When Rb2NiAuO4 [Cm] is calculated with r2SCAN+U, the mean field temperature is 9.3 K, the Curie Weiss temperature is -9.3 K, the magnon bandwidth is 4.8 meV and the fastest magnon speed is 4.1 km/s.